Simulation summary

Formula  Functional  Remark  Result
amorphous SiO2/largely crystalline HfO2 with an oxide layer of 50% Ho and 50% Lu  r2SCAN  a learned potential made the glass  shift in threshold voltage -0.219 V; thickness increment Δt 2.467 Å; energy per cation relative to the crystalline oxide 0.065 eV
Tl(0001) on AlN(11−20)  r2SCAN+rVV10  this method failed its lab check  ideal work of separation (W_sep) 0.66 J m-2; work of adhesion (capped at twice the metal surface energy) 0.66 J m-2; wetting angle θ 66 °